Computed values

We ran r2SCAN meta-GGA on AgBiO3 in Pnn2 and found that its unit cell volume (Z = 12) is 921.0 Å³ and its volume per atom is 15.35 Å³.
When In2AlSbAs2 in P3m1 is calculated with GGA-PBE, the unit cell volume (6 atoms) is 177.8 Å³ and the volume per atom is 29.63 Å³.
We ran GGA-PBEsol on ScYSi2O7 in C2 and found that its unit cell volume is 266.8 Å³, its number of formula units Z is 2 and its volume per atom is 12.13 Å³.
We ran GFN1-xTB (tight binding) on CuI in R3m and found that its unit cell volume (hexagonal axes, Z = 12) is 712.8 Å³.
We ran r2SCAN meta-GGA on Ba8Sr8Ca7GdTaMo7O48 in P1 and found that its unit cell volume (80 atoms) is 1151 Å³ and its volume per atom is 14.39 Å³.
We ran r2SCAN meta-GGA on MgNiAl2 in Cmcm and found that its unit cell volume (Z = 4) is 248.8 Å³.
When Al2Ga2AsPSb2 in Pm is calculated with PET-OMat-S (machine-learned potential), the unit cell volume is 208.7 Å³ and the number of formula units Z is 1.
When Sc2O2ClI in P4mm is calculated with mBEEF, the unit cell volume is 121.5 Å³ and the number of atoms in the cell is 6.
We ran GGA-PBE on antiperovskite Sc3BIn and found that its unit cell volume (Z = 1) is 103.1 Å³.
We ran r2SCAN+rVV10 on CaGeAsBr3 in P3m1 and found that its unit cell volume (6 atoms) is 176.9 Å³.
We ran GGA-PBEsol on Ba2Ag4In3Ga in P-4m2 and found that its unit cell volume (10 atoms) is 252.2 Å³.
We ran r2SCAN+rVV10 on Rb2NaAlO3 in P-1 and found that its unit cell volume (14 atoms) is 237.3 Å³.
When BaNiS2 in Cmcm is calculated with r2SCAN+rVV10, the unit cell volume (Z = 4) is 376.3 Å³.
When CsCl-type LiAu in Pm-3m is calculated with PW91, the unit cell volume is 30.90 Å³ and the number of atoms in the cell is 2.
When Ni2SiP in Pbcm is calculated with r2SCAN meta-GGA, the unit cell volume (16 atoms) is 197.9 Å³ and the volume per atom is 12.37 Å³.
When CaSn2S5 in P-1 is calculated with r2SCAN+rVV10, the unit cell volume (16 atoms) is 386.9 Å³ and the volume per atom is 24.18 Å³.